Calculated properties

When chalcopyrite BeSiAs2 (I-42d) is calculated with G0W0@HSE06, the excess of the smallest direct quasiparticle bandgap over the fundamental one in one-shot GW from HSE06 is 0.02 eV.